DFT results

Crystal & Space group & Case & Theory & Remark & Basal-plane resistivity due to electron-phonon scattering at 300 K [uOhm cm] & c-axis ρe-ph at 300 K [uOhm cm] & Total EPC strength λ & Mean free path le of conduction electrons at 300 K [nm] \\
\hline
Ti₃Mo₃SnGe & No. 146 & - & PBEsol & doubtful & 172.4 & 160.6 & 0.787 & 1.145 \\
Hf3ZrRh2 & P4/mmm & - & r2SCAN & - & 28.89 & 65.41 & 0.535 & 4.149 \\
Ni₆Ge₂Si & No. 189 & +2% (0001) biaxial strain, out-of-plane dimension fixed & PBEsol & - & 20.77 & 14.56 & 0.246 & 9.320 \\
Ta₄ZrVN₆ & No. 174 & - & r2SCAN & - & 26.66 & 21.99 & 0.281 & 12.03 \\